With r²SCAN, we obtain for calcium silver antimonide (CaAgSb) [Pnma] a B/G ratio of 2.00, a longitudinal sound velocity of 3.96 km/s, a transverse speed of sound of 2.17 km/s, a mean sound velocity vm of 2.42 km/s, a Debye temperature θD of 246 K and a κ_min of 0.54 W/(m·K).
With r²SCAN, we obtain for the Hf-Zr-Nb compound Hf₆ZrNb [Amm2] a bare intraband plasma frequency ħω_p of 2.84 eV, a minimum principal-axis bare plasma energy ħω_p,min of 2.48 eV, a ħω of the lowest plasmon of 17.21 eV, a −ε1/ε2 at 633 nm of 0.23, a fraction of incident sunlight absorbed by an opaque specimen of 38 % and a VLT (10 nm film) of 22 %.
With GGA-PBEsol, we obtain for substitutional B on the C site (B_{C}) in HfSiC₂ [P4̄m2] (site fraction 1/16) a net spin magnetic moment per cell of 0.915 Bohr magnetons and a max. atomic spin moment ms of 0.243 Bohr magnetons.
Calculations on MgHfCo2 [P4/mmm] with r²SCAN yield an imaginary part of the interband dielectric function at 0.5 eV of 13, an imaginary part of the interband dielectric function at 0.75 eV of 12, an imaginary part of the interband dielectric function at 1 eV of 15, an imaginary part of the interband dielectric function at 1.25 eV of 20, an imaginary part of the interband dielectric function at 1.5 eV of 26 and an imaginary part of the interband dielectric function at 2 eV of 24.
Calculations on a (110)-oriented film of scandium copper selenide (ScCuSe₂) (about 11 Å thick, orientation given in the ordered crystal's axes, with tellurium in place of the outermost selenium) with GGA-PBEsol yield an electron affinity χ of 4.35 eV.
With r²SCAN, we obtain for CdGeP₂O₈ [C2/m] a dNN(P–O) of 1.50 Å, a dNN(Ge–O) of 1.82 Å and a dNN(Cd–O) of 2.19 Å.
Calculations on cesium zinc phosphide (CsZnP) [P6̄m2] with GGA-PBEsol yield a me* of 0.17 m_0.
With r²SCAN, we obtain for the (101̄) strontium tellurite surface [P2₁/c] (top layer O, then O and O) an E − E_VBM of occupied surface states of 0.37 eV and a directionally averaged tensile surface stress of 0.3 N/m.